Calculated properties

According to PBEsol, Ta2Mn7FeCd2 (space group Pm, No. 6) has a mean bond length at the Fe site for 6-fold coordination of 2.399 Å and a mean bond length at the Mn site for 6-fold coordination of 2.385 Å.